Computed values

PbTl₃Li₄ [Im3̄m, no. 229] by r2SCAN → ΔE_f -0.3 eV atom⁻¹
Cd₂BaP₂ [Pnma, no. 62] by r2SCAN → magnetic moment per atom 0.0 μ_B/atom
SeICl₃ [I4̄3m, no. 217] by r²SCAN+D4 → ΔE_f -0.3 eV atom⁻¹
A-type La₂O₃ by HSE06 → calculated energy band gap 5.3 eV [measured: band gap = 6.0 eV]